Simulation summary

| Formula | Symmetry | System | Method | Remark | Result |
|---|---|---|---|---|---|
| YPt₃(111)/Na(111) | - | - | r2SCAN+rVV10 | - | W_sep 1.74 J/m^2; minimum interfacial distance 2.86 Å; contact potential 1.71 eV |
| Br4 Mg1 Sn1 | P2/m | - | r2SCAN+rVV10 | - | mean Bader atomic volume of magnesium 6.1 Å^3; mean Bader atomic volume of tin 23.4 Å^3; mean Bader atomic volume of bromine 37.6 Å^3 |
| orthorhombic GeS | Pnma | Ge vacancy, in the growth that favours it most | r2SCAN+rVV10 with HSE06 band edges | - | formation energy E_f of the defect with charge +2 for a Fermi level at the top of the valence band 1.86 eV; formation energy E_f of the defect with charge +1 for a Fermi level at the top of the valence band 2.61 eV; formation energy E_f of the defect with charge 0 for a Fermi level at the top of the valence band 1.75 eV; formation energy E_f of the defect with charge -1 for a Fermi level at the top of the valence band 1.92 eV; formation energy E_f of the defect with charge -2 for a Fermi level at the top of the valence band 2.17 eV |
| Be1 F4 V1 | Cmcm | - | r2SCAN+U | - | net magnetization 0.00 μ_B/atom |
| Au1 Pd6 Sn2 | C2/m | - | r2SCAN meta-GGA | - | unscreened Drude plasma energy 6.04 eV; lowest principal unscreened plasma frequency 4.67 eV; Q_LSP (−ε′/ε″) at 633 nm 0.70; α_s (opaque sample) 33 %; visible light transmittance of a 10 nm film 38 %; width of the hyperbolic region 0.00 eV |
| Nb₄AlC₃(0001)/PtO₂(110) | - | - | r2SCAN+rVV10 | - | minimum interfacial distance 2.06 Å; interface dipole barrier -2.87 eV |
| Ba1 Na1 O9 P3 | P2₁2₁2₁ | 300 K | r2SCAN meta-GGA | - | cubic-to-harmonic force ratio in percent at classical thermal displacements 14 |
| YCu3S3 | P-31m | - | r2SCAN+SOC | - | thermoelectric power of the undoped crystal parallel to the a axis at 900 K 96 μV K⁻¹; thermopower S (undoped, c direction, 900 K) 246 μV K⁻¹ |
| Am1 H6 Ir1 | R3̄m | - | HSE06 hybrid DFT | - | calculated direct gap E_g^dir 1.22 eV |
| Mg2AgO6I | R3 | R3 order with 88% unlike pairs | DFT (PBEsol) | - | volume 11.6 Å3/atom |
| Bi2 S4 Sc1 | R3̄m | - | BEEF-vdW | doubtful: it includes the strain energy of another functional's geometry | formation energy per atom -0.79 eV per atom |
| BaCrAsO6 | P312 | at 300 K | r2SCAN+U | - | phonon frequency at which cumulative κ_lat reaches 50% of the total 59 1/cm; phonon frequency at which cumulative κ_lat reaches 90% of the total 183 1/cm |
| Bi1 Fe1 O6 Sr2 | Fm3̄m | - | r2SCAN meta-GGA | - | average on-site plus induced spin moment μ_s per Fe 4.74 μ_B |
| CoAl2Si2 | C2/m | - | r2SCAN meta-GGA | - | G 65.3 GPa; Young's modulus of elasticity 169 GPa; Poisson's ratio ν 0.29; ρ 4.03 g/cm³; bulk modulus 133 GPa; universal anisotropic index 0.72 |
| C1 Ir2 Sr3 | C2/c | - | r2SCAN meta-GGA | - | reflectance at 450 nm 40 %; reflectance at 550 nm 40 %; reflectance at 633 nm 41 %; reflectance at 650 nm 41 % |
| Al1 Au1 Ga2 Sr1 | Imm2 | - | r2SCAN meta-GGA | - | absorption cross section per particle volume (C_abs/V) for a small sphere immersed in water, 400 to 700 nm 15 μm²/μm³; absorption cross section per particle volume (C_abs/V) for a small sphere immersed in water, 700 to 1350 nm 6.1 μm²/μm³ |
| Ag1 F4 Sb1 | I4₁md | - | r2SCAN meta-GGA | - | m_h (∥ ab) 0.47 m0; hole effective mass along the c axis 3.7 m0 |
| La2Mg2Sn3 | C2/m | - | r2SCAN meta-GGA | - | resistivity × MFP, worst axis 60.0 ×10⁻¹⁶ Ω m² |
| Ir5Ga3 | Cmmm | - | r2SCAN meta-GGA | - | formation energy per atom -0.25 eV per atom |
| Al2 Co1 Fe1 Mn2 Ni2 | P4̄m2 | in the unit cell of Mn₂FeIr₂CoAl₂ | r2SCAN meta-GGA | doubtful: the run may have ended in a false, metastable or unconverged electronic or spin state | DOS near E_F (about ±0.2 eV) 0.659 states/eV per atom; spin polarization near E_F -44.19 %; maximum local spin moment 3.675 μ_B |
| La4GeSi3 | Cm | - | r2SCAN meta-GGA | - | bulk modulus 64.7 GPa |
| orthorhombic ZnGeN₂ (110) surface | - | terminated by ZnN over Zn | r2SCAN meta-GGA | - | height of occupied surface states above the valence-band maximum (VBM) 1.16 eV; energy of the lowest unoccupied surface state below the CBM 0.28 eV; mean of the two principal surface stresses (tension positive) -0.8 N/m |
| Au1 Ba4 | Pm3̄m | - | r2SCAN meta-GGA | - | real part of the dielectric function at 633 nm -8.6; imaginary permittivity ε″ at 633 nm 7.9 |
| O3 Si1 V1 | C2/c | - | HSE06 hybrid DFT | - | electronic part of the relative permittivity (ε_el) 3.39; RI 1.84; birefringence Δn 0.093; sub-bandgap reflectance 0.088; clamped-ion polarisability 5.57 Å³ per formula unit |
| MgCu2Zn9 | P6/mmm | - | r2SCAN meta-GGA | - | G 39.8 GPa; Young's modulus of elasticity 104 GPa; Poisson's ratio ν 0.31; ρ 7.16 g/cm³; bulk modulus 86.4 GPa; universal anisotropic index 0.85 |
| Al1 Pt1 Zr4 | I422 | - | r2SCAN meta-GGA | metallic, and in good metals electrons carry most of the heat | B/G 5.70; P-wave velocity V_P 4.41 km/s; transverse wave speed c_T 1.66 km/s; average elastic wave velocity v_m 1.88 km/s; Debye temperature θ_D 205 K; minimum phonon thermal conductivity 0.57 W/mK |
| In1 Na3 O4 Rb2 | Pnnm | - | r2SCAN meta-GGA | - | electron effective mass m_n* (density of states) 0.37 m0; conduction band effective density of states N_c at 300 K 5.7e+18 cm⁻³; energy distance from the lowest conduction band to the next 1.59 eV; hole effective mass m_h* 6.0 m0; density-of-states mass m_d* for holes 13 m0; valence band effective density of states N_v at 300 K 1.1e+21 cm⁻³ |
| Sr5Bi3F | I4/mcm | holes | r2SCAN+SOC | The undoped crystal's own electrons and holes change the coefficient by 10 μV/K or more up to 10¹⁸ per cm³ at 300 K, up to 10¹⁹ at 600 K and up to 10¹⁹ at 900 K, and the second set's often at heavier doping and lower temperature too. Those values hang on the gap, and on giving electrons and holes the same relaxation time. r2SCAN usually makes a gap too narrow. HSE06 gives these bands a gap of 0.01 eV | Seebeck coefficient α for a doping density of 1e+18/cm³ at 600 K 56 μV K⁻¹; Seebeck coefficient α for a doping density of 1e+19/cm³ at 600 K 187 μV K⁻¹; Seebeck coefficient α for a doping density of 1e+20/cm³ at 600 K 97 μV K⁻¹ |
| H4 Na2 Ni1 | I4/mmm | Zn on the Ni site, 1 of 9 replaced | r2SCAN+rVV10 | - | substitutional energy 0.73 eV |
| In3AlO6 | Pnma | (121) surface | r2SCAN meta-GGA | - | E_vac − E_VBM 6.27 eV |
| Au3Cu | I4/mmm | -1.2% biaxial strain in the (100) plane | EAM (force field) | - | lowest q = 0 optical phonon frequency ν_opt (minus sign if imaginary) 90.43 1/cm |
| Mo2 Ta1 W3 | Cmm2 | - | LDA (VWN) | - | DOS near E_F (about ±0.2 eV) 0.451 states/eV per atom |